Within r2SCAN shifted to the HSE06 gap + SOC, PaO2Br (Cmcm) is found to have a long-wavelength refractive index of 2.05, an optical permittivity ε_opt of 4.20, an index of refraction at 589 nm of 2.12, an optical anisotropy Δn in the long-wavelength limit of 0.114, a Δn at 589 nm of 0.154 and an Abbe value of 19.
Rb3Bi2Cl6F3 (P-3m1) was studied in r2SCAN shifted to the HSE06 gap + SOC, where its long-wavelength refractive index equals 1.82, its optical permittivity ε_opt equals 3.32, its index of refraction at 589 nm equals 1.88, its optical anisotropy Δn in the long-wavelength limit equals 0.020, its Δn at 589 nm equals 0.024 and its Abbe value equals 16.